Calculated properties

crystal; space group; method; net magnetic moment [μB per atom]
triclinic NaPb2RbSe3; P-1; r2SCAN+rVV10; 0.00